| Compound | Symmetry | Case | Method | Remark | Result |
|---|---|---|---|---|---|
| YRhIr | Imma | - | r²SCAN | - | elastic constant C$_{44}$ 99.5 GPa; elastic constant C$_{55}$ 94.7 GPa; elastic constant C$_{66}$ 60.6 GPa |
| Hf2Rh3In | P4/mmm | - | r²SCAN | - | ω$_p$ 4.63 eV; rms Fermi velocity ⟨v_F²⟩^(1/2) 5.07 ×10⁵ m/s; product of resistivity and mean free path 12.3 ×10⁻¹⁶ Ω m²; smallest principal plasma frequency 1.77 eV; maximum plasma frequency 5.53 eV; ρ$_{0λ}$ along the best axis 8.73 ×10⁻¹⁶ Ω m² |
| Li$_2$SrI$_4$ | Cmmm | - | r2SCAN+rVV10 | - | compression modulus 18 GPa |
| Pb$_4$IF$_7$ | Cmcm | - | r²SCAN | - | minimum lead–fluorine bond distance d$_{min}$ 2.26 Å; minimum lead–iodine bond distance d$_{min}$ 3.56 Å |
| SnNbO$_4$ | Cm | - | r²SCAN | - | 5s orbital population per Sn atom (occupied states) 1.2; occupied Sn 5s band center relative to the valence band maximum -4.91 eV; 5p orbital population per Sn atom (occupied states) 0.9; occupied Sn 5p band center relative to the valence band maximum -4.75 eV; 4d orbital population per Nb atom (occupied states) 2.5; occupied Nb 4d band center relative to the valence band maximum -5.37 eV |
| non-crystalline Se$_{0.65}$Te$_{0.22}$Ge$_{0.13}$ | - | - | r2SCAN+rVV10 | a learned potential made the glass | density ρ 4.578 g/cm^3; tensile modulus 13.979 GPa; average CN 2.303; average bond length d$_{avg}$ 2.466 Å; energy of formation -0.021 eV atom⁻¹ |
| InRhF$_6$ | R$\bar{3}$ | - | WC | - | V/N 13.3 Å3/atom |
| Mg$_2$CdHgTe$_4$ | I$\bar{4}$ | +3% biaxial strain in the (001) plane | TASK | - | directionally averaged hole effective mass (harmonic mean) 0.418 m₀ |
| TaNb$_{12}$Ir$_3$ | Pmmm | - | r²SCAN | - | unscreened Drude ħω_p 3.33 eV; minimum unscreened plasma energy over polarizations 2.64 eV; lowest plasmon energy 22.33 eV; quasi-static Q$_{LSPR}$ (−ε$_1$/ε$_2$) at 633 nm 0.09; solar absorptance α$_s$ (opaque) 33 %; daylight transmittance of a 10 nm film 12 % |
| CdZn$_3$Se$_4$ | P$\bar{4}$m2 | - | r2SCAN+rVV10 | - | compression modulus 64 GPa |
| C$_6$H$_{14}$O | C2/m | - | r2SCAN+rVV10 | - | avg. Bader vol. (C) 8.6 Å^3; avg. Bader vol. (H) 6.7 Å^3; avg. Bader vol. (O) 13.1 Å^3 |
| C$_4$H$_{14}$N$_2$O$_{10}$S$_2$V | P$\bar{1}$ | - | r2SCAN+U+rVV10 shifted to the HSE06 gap | - | n(0) 1.60; ε$_∞$ 2.56; real refractive index (589 nm) 1.61; optical birefringence (λ → ∞) 0.063; refractive-index anisotropy at 589 nm 0.068; Abbe number V$_d$ 66 |
| wurtzite-stannite Cu$_2$HgSiS$_4$ | - | p-type conduction | HSE06 + SOC | - | Seebeck coefficient (1e+18 cm⁻³ doping, 600 K) 674 μV/K; Seebeck coefficient (1e+19 cm⁻³ doping, 600 K) 476 μV/K; Seebeck coefficient (1e+20 cm⁻³ doping, 600 K) 286 μV/K; Seebeck coefficient (1e+21 cm⁻³ doping, 600 K) 128 μV/K |
| LiAl(CO3)2 | R-3 | - | HSE06 | - | computed direct band gap 7.37 eV |
| Sc6RuTe2 | P-62m | -0.75% uniaxial strain along [1-100] | r²SCAN | doubtful: the cells may differ in a second way, such as a distortion that only some of them made, so their differences needn't come from the stated change | electronic density of states near the Fermi level (within about 0.2 eV) 0.907 states/eV per atom |
| ScCr$_2$Pd$_9$ | P4/mmm | neutral antisite chromium on the palladium sublattice (Cr$_{Pd}$) (site 3 of 4), 48-atom cell | r²SCAN | not the ground state | electronic density of states near the Fermi level (within about 0.4 eV) 0.943 states/eV per atom; DOS spin polarization near E$_F$ 41.84 %; net spin magnetic moment per cell 29.31 μB; largest local spin magnetic moment μ$_{spin}$ 3.480 μB |
| K$_4$GeO$_3$(NH$_2$)$_2$ | P2$_1$/c | - | r²SCAN | - | elastic constant C$_{44}$ 9.3 GPa; elastic constant C$_{55}$ 18.8 GPa; elastic constant C$_{66}$ 11.2 GPa; elastic constant C$_{15}$ 1.3 GPa; elastic constant C$_{25}$ 0.0 GPa; elastic constant C$_{35}$ -1.1 GPa |
| CaLa$_2$In$_2$ | P4/mbm | - | r²SCAN | - | d$_{NN}$(In–In) 3.01 Å; minimum lanthanum–indium bond distance d$_{min}$ 3.37 Å; minimum calcium–indium bond distance d$_{min}$ 3.42 Å |
| NiP$_2$Se$_6$ | C2 | p-type conduction | HSE06 + SOC | - | Seebeck coefficient (1e+18 cm⁻³ doping, 600 K) 430 μV/K; Seebeck coefficient (1e+19 cm⁻³ doping, 600 K) 371 μV/K; Seebeck coefficient (1e+20 cm⁻³ doping, 600 K) 198 μV/K; Seebeck coefficient (1e+21 cm⁻³ doping, 600 K) 99 μV/K |
| Pnna GeAsSe(001) on Fd-3m MgSc2S4(100) | - | - | r2SCAN+rVV10 | - | smallest cross-interface atomic separation 2.77 Å |
| Ca2BiSbO6 | R3 | - | r²SCAN | - | Raman shift Δν̃ of the most intense peak 660 cm⁻¹; percentage share of the strongest Raman line in the spectrum's area 27; scattering efficiency per unit path length and solid angle of the strongest Raman peak 250 ×10⁻⁹ per cm per sr; total Raman scattering efficiency S 930 ×10⁻⁹ per cm per sr; average electronic dielectric constant 4.46 |
| non-crystalline zirconium-oxygen (33.3 at.% Zr and 66.7 at.% O) | - | interstitial titanium atom (Ti$_{i}$), mean over sites | HSE06 | this method failed its lab check; a learned potential made the glass | (4+/3+) transition level above the valence band 2.77 eV; (4+/3+) transition level below the conduction band 2.44 eV; (3+/2+) triple donor level above the valence band 3.82 eV; (3+/2+) triple donor level below the conduction band 1.39 eV; (2+/+) double donor level above the valence band 4.32 eV; (2+/+) double donor level below the conduction band 0.89 eV |
| Cd2TeSe | P3m1 | electrons | HSE06 + SOC | - | Seebeck coefficient (1e+18 cm⁻³ doping, 900 K) -359 μV/K; Seebeck coefficient (1e+19 cm⁻³ doping, 900 K) -182 μV/K; Seebeck coefficient (1e+20 cm⁻³ doping, 900 K) -64 μV/K |
| Pnma Co$_2$Si(001) deposited on C2/m TaTe$_2$(20$\bar{1}$) | - | - | r2SCAN+rVV10 | - | W$_{sep}$ 1.08 J m⁻²; smallest cross-interface atomic separation 2.43 Å; work function difference (Co$_2$Si minus TaTe$_2$) -0.14 eV |